{"formula": "TiV₂O₆", "sg": "Fdd2, No. 43", "xc": "r2SCAN+U", "volume [Å³/atom]": 11.1}
{"formula": "In₆PuO₁₂", "sg": "R3̄, No. 148", "xc": "r2SCAN", "cohesive energy [eV/atom]": 4.68, "density [g/cm³]": 7.72, "formation energy with spin-orbit coupling [eV/atom]": -1.996}
{"formula": "C₁₅H₁₈N₂O₂S", "sg": "P1̄, No. 2", "xc": "r2SCAN+rVV10", "nearest neighbours (H–N) [Å]": 1.03, "nearest neighbours (C–H) [Å]": 1.08, "nearest neighbours (C–N) [Å]": 1.33, "nearest neighbours (C–C) [Å]": 1.37, "nearest neighbours (O–S) [Å]": 1.45}
{"formula": "ZrB", "sg": "Pnma, No. 62", "xc": "r2SCAN", "absorption of a small sphere in water (400 to 700 nm) [μm²/μm³]": 13, "absorption of a small sphere in water (700 to 1350 nm) [μm²/μm³]": 7.4}
{"formula": "Y₆Sb₃As₂Se", "sg": "C2/m, No. 12", "xc": "r2SCAN+rVV10", "mean Bader basin volume (Y) [Å³]": 16.2, "mean Bader basin volume (Sb) [Å³]": 40.3, "mean Bader basin volume (As) [Å³]": 34.9, "mean Bader basin volume (Se) [Å³]": 33.5}
{"formula": "Bi₃InTe₆", "sg": "Cmc2₁, No. 36", "xc": "r2SCAN+rVV10 shifted to the HSE06 gap", "calculated onset above band gap [eV]": 0.23, "onset of direct absorption at 10 per μm [eV]": 1.31, "direct absorption at 589 nm [per μm]": 66, "efficiency of an ideal solar cell 0.5 μm thick by direct absorption [%]": 20.1}
{"formula": "Ni₂MnSbO₆", "sg": "P1, No. 1", "xc": "r2SCAN+U", "electrons per atom (filled shells, Ni 3d)": 8.2, "band centre from the valence band top (filled shells, Ni 3d) [eV]": -2.99, "electrons per atom (filled shells, Mn 3d)": 4.9, "band centre from the valence band top (filled shells, Mn 3d) [eV]": -3.78, "electrons per atom (filled shells, Sb 5s)": 0.7, "band centre from the valence band top (filled shells, Sb 5s) [eV]": -8.92}
{"formula": "AsP", "sg": "R3m, No. 160", "xc": "r2SCAN+rVV10", "volume [Å³/atom]": 19.1}
{"formula": "NiP₄", "sg": "C2/m, No. 12", "xc": "r2SCAN", "absorption of a small sphere in water (400 to 700 nm) [μm²/μm³]": 17, "absorption of a small sphere in water (700 to 1350 nm) [μm²/μm³]": 7.8}
{"formula": "NpTeO₆", "sg": "R3̄, No. 148", "xc": "r2SCAN", "electron mass (in the ab plane) [m_e]": 2.1, "electron mass (along c) [m_e]": 1.1}
{"formula": "Co₅InGa₄", "sg": "P4/mmm, No. 123", "xc": "r2SCAN", "electrons per atom (filled shells, Co 3d)": 8.0, "band centre from the Fermi level (filled shells, Co 3d) [eV]": -1.89, "electrons per atom (filled shells, In 5s)": 1.0, "band centre from the Fermi level (filled shells, In 5s) [eV]": -7.04, "electrons per atom (filled shells, In 5p)": 2.3, "band centre from the Fermi level (filled shells, In 5p) [eV]": -4.40}
{"formula": "MgCO₃", "sg": "P321, No. 150", "xc": "evGW0@r2SCAN", "calculated smallest direct gap [eV]": 9.072}
{"formula": "LaSeF", "sg": "P6₃/mmc, No. 194", "case": "at T = 600 K", "xc": "r2SCAN", "median free path (heat carriers) [nm]": 8.6, "median speed (heat carriers) [km/s]": 2.3, "median lifetime (heat carriers) [ps]": 4.0}
{"formula": "MoO₃", "sg": "Pna2₁, No. 33", "case": "Oᵢ", "xc": "r2SCAN with HSE06 band edges", "emission width at 300 K (hole capture at charge 0) [eV]": 0.68}
{"formula": "Cs₂MoBr₅Cl", "sg": "Fmm2, No. 42", "xc": "r2SCAN+U+rVV10", "electron density of states mass [m_e]": 2.7, "effective density of conduction states at 300 K [per cm³]": 1.1e+20, "distance to the next conduction band of its spin [eV]": 1.25, "hole mass [m_e]": 2.9, "hole density of states mass [m_e]": 4.5, "effective density of valence states at 300 K [per cm³]": 2.4e+20}
{"formula": "Ba2SrAl2As4", "sg": "C2/m", "case": "on the lattice of Ba2CaAl2As4", "xc": "HSE06", "calculated band gap [eV]": 0.72}